Within r2SCAN, PdZrF₆ (R3̄, rhombohedral) is found to have a shear modulus G of 16.1 GPa, a modulus of elasticity of 33.1 GPa, a negative ratio of transverse to axial strain of 0.03, a density of 4.20 g cm⁻³, an inverse volume compressibility of 8.0 GPa and a universal anisotropy factor AU of 7.0.
Within r2SCAN+U, Li₁₀Ni₄GeO₁₁ (P1̄, triclinic) is found to have a shear modulus G of 35 GPa and a modulus of elasticity of 95 GPa.
Within r2SCAN, Ba₃PtO₄ (I4/mmm, tetragonal) is found to have a shear modulus G of 33.2 GPa, a modulus of elasticity of 88.9 GPa, a negative ratio of transverse to axial strain of 0.34, a density of 7.65 g cm⁻³, an inverse volume compressibility of 83.4 GPa and a universal anisotropy factor AU of 5.8.
Within r2SCAN+U, LaCoTeO6 (P312) is found to have a shear modulus G of 63.0 GPa, a modulus of elasticity of 166 GPa, a negative ratio of transverse to axial strain of 0.32, a density of 6.01 g cm⁻³, an inverse volume compressibility of 153 GPa and a universal anisotropy factor AU of 0.82.